First-principles data

formula  space group  functional  C16 [GPa]
MgCdSn2P4  I-4  r2SCAN+rVV10  -0.6